| Formula | Symmetry | Method | Reflectance dip wavelength [nm] | Reflectivity at the dip [%] |
|---|---|---|---|---|
| monoclinic La3Y2Rh2 | C2/m | r²SCAN | 480 | 47 |
| Mg3Ni4In | P4/mmm | r²SCAN | 420 | 39 |
| Ho2Al | Pnma | r²SCAN | 430 | 47 |
| rhombohedral Sn4Bi | R-3m | r2SCAN+rVV10 | 630 | 81 |
| orthorhombic Cu3Au2Zn6 | Imm2 | r²SCAN | 440 | 54 |
| monoclinic La3Pt4Au2 | C2/m | r²SCAN | 740 | 44 |